DFT results

- RbSbTeSe in P1: at 0 K, r2SCAN+rVV10 largest clamped electro-optic coefficient 29.41 pm/V, maximum clamped electro-optic figure of merit n³r 824.0 pm/V, clamped (n³r/ε)_max with ε along the field 62.29 pm/V